| compound | space group | theory | result |
|---|---|---|---|
| LaBiPbSnO6 | R3, #146 | OFR2 | unit-cell volume (hexagonal axes) 462.9 Å³; number of atoms in the cell 30 |
| AgIrF6 | R-3 | r2SCAN | unit-cell volume (hexagonal axes, Z = 3) 348.2 Å³ |
| SnC | R3m, #160 | PET-MAD-S 1.6 (machine-learned potential) | cell volume V (hexagonal axes, Z = 33) 1062 Å³ |
| ZnLaYAl | F-43m | HSE06 | volume of the unit cell 407.9 Å³; number of formula units Z 4 |
| Hf3Au | Pm-3n, #223 | PBE | unit cell volume (8 atoms) 163.9 Å³; volume per atom 20.49 Å³ |
| BaSr3Ge2As4 | P21 | r2SCAN | conventional cell volume 578.3 Å³; number of formula units Z 2 |
| MgPtSi | P4/nmm, #129 | r2SCAN | unit cell volume 102.7 Å³; number of atoms in the cell 6 |
| Sc2Rh5CuB2 | P4/mbm | r2SCAN | unit-cell volume 259.0 Å³; number of formula units Z 2 |
| Cs2CuAuI6 | I4/mmm | PBEsol | cell volume V (20 atoms) 767.2 Å³; volume per atom 38.36 Å³ |
| EuO | Fm-3m, #225 | r2SCAN | cell volume (8 atoms) 128.6 Å³; volume per atom 16.08 Å³ |
| Cd4Ag4Bi3Sb | I4mm, #107 | PET-OMAD-S (machine-learned potential) | unit-cell volume 554.7 Å³; number of formula units Z 2 |
| ScNi6B4 | I-42m, #121 | r2SCAN | unit-cell volume (22 atoms) 207.5 Å³; volume per atom 9.430 Å³ |
| CoPd2Si6 | P-3m1, #164 | SCAN | volume of the unit cell 129.9 Å³; number of atoms in the cell 9; volume per atom 14.43 Å³ |
| VSeSN3Cl2 | P-1, #2 | HSE06+D3 | cell volume 316.3 Å³; number of formula units Z 2 |
| K2CaNiF6 | Fm-3m | r2SCAN | volume of the conventional unit cell 592.0 Å³; number of atoms in the cell 40 |
| Th6Mn23-type Zr6Fe23 | Fm-3m | r2SCAN | cell volume (116 atoms) 1619 Å³; volume per atom 13.96 Å³ |